Computed values

We ran r²SCAN on Ca$_2$LaNi (space group Cmcm) and found that its mean Bader basin volume (Ca) is 19.8 Å³, its mean Bader basin volume (La) is 44.3 Å³ and its mean Bader basin volume (Ni) is 38.6 Å³.